First-principles data

According to Boltzmann equation in PET-MAD, on a structure that the potential relaxed and DFT didn't, α-GaN (temperature: 300, grain: 20) has a direction-averaged κ_L for 20 nm grains at 300 K from the phonon BTE with an MLIP of 21.06 W m⁻¹ K⁻¹.